First-principles data

Calculations on Cs2Mg(SeO4)2·6H2O Tutton's salt with r2SCAN yield a 2p orbital population per O atom (occupied states) of 5.0 and a normalized first moment of the occupied O 2p projected density of states about the VBM of -2.36 eV.
Calculations on amorphous SiO2-SrO-ZrO2-Al2O3 (molar ratio 58.8:22.7:15.5:3.1) with r2SCAN+rVV10 (remark: a learned potential made the glass) yield a density ρ of 3.34 g cm⁻³.
With r2SCAN+rVV10, we obtain for Cs2CeHoSe4 [P-3m1] (remark: 4f levels left out) an E_above_hull of 9 meV per atom, a density ρ of 5.56 g cm⁻³ and a M_tot (excl. Ho 4f) of 1 μB per formula unit.
Calculations on Al3AsSe2S [Cm, #8] with r2SCAN+rVV10 yield a K0 of 45 GPa.
With PBEsol, we obtain for Ta4Os2NiPdSn4 [I-4, #82] a K0 of 178 GPa.
With r2SCAN+rVV10 shifted to the HSE06 gap, we obtain for C4H7AgN2O3 [C2221, #20] an optical absorption edge at 1 μm⁻¹ (direct transitions only) of 4.98 eV, a calculated absorption edge offset above Eg of 0.02 eV, an optical absorption edge at 10 μm⁻¹ (direct transitions only) of 5.50 eV, an absorption coefficient at 589 nm from direct transitions of 0.00 per μm and a maximum theoretical PV efficiency for a 0.5-micrometer-thick absorber (direct absorption only) of 0.0 %.
Calculations on TaNb2W5 [I4/mmm] with r2SCAN (remark: metallic, and in good metals electrons carry most of the heat) yield a κel at 300 K from the Wiedemann–Franz relation of 180 W/m·K, a Pugh's ratio B/G of 2.58, a compressional wave velocity of 5.01 km/s, a shear-wave speed cs of 2.53 km/s, a mean sound velocity vm of 2.83 km/s, a θD of 331 K and a minimum lattice thermal conductivity of 0.86 W/m·K.
Calculations on Pb2CdSe3 [Immm] with HSE06 yield a calculated E_gap of 0.75 eV.
Calculations on La6Ge2PN [P21/c, #14] with r2SCAN+rVV10 yield a La 5d projected DOS at the Fermi level (states/eV per La atom) of 0.57, a La 4f projected DOS at the Fermi level (states/eV per La atom) of 0.061, a Ge 4s projected DOS at the Fermi level (states/eV per Ge atom) of 0.012, a Ge 4p projected DOS at the Fermi level (states/eV per Ge atom) of 0.17, a P 3p projected DOS at the Fermi level (states/eV per P atom) of 0.079 and a N 2p projected DOS at the Fermi level (states/eV per N atom) of 0.053.
With r2SCAN+U, we obtain for CoSc2ZrO6 [P-1, #2] a calculated Eg (direct) of 3.32 eV.
With r2SCAN + SOC, we obtain for zinc monoxide [R3m, #160] (remark: The undoped crystal's own electrons and holes change the coefficient by 10 μV/K or more up to 10¹⁸ per cm³ at 900 K, and the second set's often at heavier doping and lower temperature too. Those values hang on the gap, and on giving electrons and holes the same relaxation time. r2SCAN usually makes a gap too narrow. HSE06 gives these bands a gap of 2.47 eV) an undoped thermopower at 900 K with ∇T along a of -513 μV K⁻¹ and an undoped thermopower at 900 K with ∇T along c of -554 μV K⁻¹.
Calculations on CuZn2GaTe4 [I-42m, #121] ((100) in-plane biaxial strain of -0.8%) with r2SCAN yield a lowest zone-center optical phonon frequency (negative if imaginary) of 57.81 1/cm.
Calculations on gallium sesquiselenide [C2/m, #12] with HSE06 yield a calculated Eg (direct) of 2.02 eV and a calculated Eg (with SOC) of 1.96 eV. As measured, Ga2Se3 (α, sphalerite, F-43m) has a smallest direct gap of 2.1 eV. As measured, Ga2Se3 (β, Cc) has a band gap of 2.04 eV (77 K, indirect, electroabsorption).
With r2SCAN+U+rVV10, we obtain for tungsten(V) fluoride [C2/c, #15] a saturation magnetic polarisation Js of 0.15 T.
With r2SCAN+rVV10 shifted to the HSE06 gap, we obtain for C6H4Cl4GaNSTe [P-1, #2] a calculated absorption edge offset above Eg of 0.21 eV, an optical absorption edge at 10 μm⁻¹ (direct transitions only) of 2.24 eV, an absorption coefficient at 589 nm from direct transitions of 3.1 per μm and a maximum theoretical PV efficiency for a 0.5-micrometer-thick absorber (direct absorption only) of 22.7 %.
Calculations on ScTiO3 [R-3, #148] with r2SCAN+U (remark: has imaginary modes) yield a most imaginary phonon frequency of -469 1/cm, a high-frequency edge of the phonon DOS of 704 1/cm and a highest LO phonon frequency at Γ of 704 1/cm.